Crystal; Space group; Theory; Result
ZrP2S6; Fdd2, no. 43; r²SCAN; "NLO coefficient d_powder 13.0 pm/V; d_max for E(2ω) ∥ E(ω) 20.0 pm/V; Miller's delta 0.211 pm/V"
MnCoS4; P2_1/c, no. 14; r²SCAN; "G 82.9 GPa; elastic modulus 197 GPa; transverse contraction ratio 0.19; calculated density 4.69 g/cm^3; bulk modulus −V(∂P/∂V) 105 GPa; Ranganathan–Ostoja-Starzewski anisotropy index 0.13"